DFT results

r2SCAN predicts that Ca2Rh4ZnGe3 (P-4m2, no. 115) has a Vzz at the Ca nucleus of 0.58 ×10²¹ V/m², an EFG asymmetry parameter η at the Ca site of 0.19, an abs(CQ) for Ca of 0.570 MHz, a highest Ca NQR frequency of 0.122 MHz, a Vzz at the Zn nucleus of 1.03 ×10²¹ V/m² and an EFG asymmetry parameter η at the Zn site of 0.00. r2SCAN predicts that Y2AuAl6Si4 (R-3m) has a Vzz at the Y nucleus of -0.10 ×10²¹ V/m² and an EFG asymmetry parameter η at the Y site of 0.00. r2SCAN+rVV10 predicts that KTl2SrBr5 (Cmc2_1, no. 36) has a Vzz at the K nucleus of -2.05 ×10²¹ V/m², an EFG asymmetry parameter η at the K site of 0.81, an abs(CQ) for K of 2.99 MHz, a highest K NQR frequency of 1.65 MHz, a Vzz at the Sr nucleus of 1.67 ×10²¹ V/m² and an EFG asymmetry parameter η at the Sr site of 0.23. r2SCAN gives CaNi2SiAs (I4mm, no. 107) a Vzz at the Ca nucleus of -0.54 ×10²¹ V/m², an EFG asymmetry parameter η at the Ca site of 0.00, an abs(CQ) for Ca of 0.537 MHz, a highest Ca NQR frequency of 0.115 MHz, a Vzz at the Ni nucleus of -1.07 ×10²¹ V/m² and an EFG asymmetry parameter η at the Ni site of 0.41. r2SCAN gives LaIr3Ga4 (P4/mmm, no. 123) a Vzz at the La nucleus of 15.8 ×10²¹ V/m², an EFG asymmetry parameter η at the La site of 0.00, an abs(CQ) for La of 78.5 MHz, a highest La NQR frequency of 16.8 MHz, a Vzz at the Ga nucleus of -1.23 ×10²¹ V/m² and an EFG asymmetry parameter η at the Ga site of 0.54. r2SCAN gives BaPt5Sn3 (Cmcm, no. 63) a Vzz at the Ba nucleus of -2.23 ×10²¹ V/m², an EFG asymmetry parameter η at the Ba site of 0.89, an abs(CQ) for Ba of 12.7 MHz and a highest Ba NQR frequency of 7.15 MHz. r2SCAN+rVV10 gives Cs3La2DySe6 (C2/m, no. 12) a Vzz at the La nucleus of 5.04 ×10²¹ V/m², an EFG asymmetry parameter η at the La site of 0.04, an abs(CQ) for La of 25.1 MHz and a highest La NQR frequency of 5.38 MHz. r2SCAN predicts that Hf3Ni4Bi4 (I-42m) has a Vzz at the Ni nucleus of -3.13 ×10²¹ V/m², an EFG asymmetry parameter η at the Ni site of 0.14, an abs(CQ) for Ni of 12.3 MHz and a highest Ni NQR frequency of 6.15 MHz. r2SCAN+rVV10 gives PbCPH6Br3 (Pm, no. 6) a Vzz at the Pb nucleus of -4.41 ×10²¹ V/m², an EFG asymmetry parameter η at the Pb site of 0.68, a Vzz at the C nucleus of 1.77 ×10²¹ V/m², an EFG asymmetry parameter η at the C site of 0.12, a Vzz at the P nucleus of 0.67 ×10²¹ V/m² and an EFG asymmetry parameter η at the P site of 0.01. r2SCAN+rVV10 gives C12H8Br2FeN4 (Pnnm, no. 58) a Vzz at the Fe nucleus of 20.2 ×10²¹ V/m², an EFG asymmetry parameter η at the Fe site of 0.42, a Vzz at the Br nucleus of -15.8 ×10²¹ V/m², an EFG asymmetry parameter η at the Br site of 0.19, an abs(CQ) for Br of 118 MHz and a highest Br NQR frequency of 59.2 MHz. r2SCAN gives Chevrel LiMo6S8 a Vzz at the Li nucleus of -0.24 ×10²¹ V/m², an EFG asymmetry parameter η at the Li site of 0.00, an abs(CQ) for Li of 0.237 MHz, a highest Li NQR frequency of 0.118 MHz, a Vzz at the Mo nucleus of 2.69 ×10²¹ V/m² and an EFG asymmetry parameter η at the Mo site of 0.73. r2SCAN gives Sr2Mn3Sb2O2 (I4/mmm) a Vzz at the Sr nucleus of 1.64 ×10²¹ V/m², an EFG asymmetry parameter η at the Sr site of 0.22, an abs(CQ) for Sr of 12.1 MHz, a highest Sr NQR frequency of 2.01 MHz, a Vzz at the Sb nucleus of 1.34 ×10²¹ V/m² and an EFG asymmetry parameter η at the Sb site of 0.54.